First-principles data

- V5Ti (space group C2/m, No. 12): r2SCAN meta-GGA distance to the convex hull 11 meV atom⁻¹, energy of cohesion 4.67 eV per atom, density of states at the Fermi level 0.89 per eV per atom, unenhanced Sommerfeld coefficient γ 12.54 mJ/(mol K²), theoretical density 5.81 g/cm3
- FeCo3Cs2F12 (space group R-3m, No. 166): r2SCAN+U distance to the convex hull 1 meV atom⁻¹, density of states at the Fermi level 0.14 per eV per atom, unenhanced Sommerfeld coefficient γ 5.8 mJ/(mol K²), theoretical density 4.29 g/cm3
- FeCoPd4 (space group P4/mmm): r2SCAN meta-GGA distance to the convex hull 30 meV atom⁻¹, energy of cohesion 4.39 eV per atom, density of states at the Fermi level 0.61 per eV per atom, unenhanced Sommerfeld coefficient γ 8.64 mJ/(mol K²), theoretical density 10.7 g/cm3
- Nb2TiSe4S2 (space group R3m, No. 160): r2SCAN+rVV10 distance to the convex hull 83 meV atom⁻¹, energy of cohesion 5.05 eV per atom, density of states at the Fermi level 0.32 per eV per atom, unenhanced Sommerfeld coefficient γ 6.75 mJ/(mol K²), theoretical density 5.26 g/cm3